DFT results

With r2SCAN meta-GGA, we obtain for LiBeB (P2$_1$/m, no. 11) a magnetic moment of 0.00 μB per formula unit. Calculations on Ni2Ru (Immm) with DFT (PBE) yield a magnetic moment of 0.92 μB/formula unit.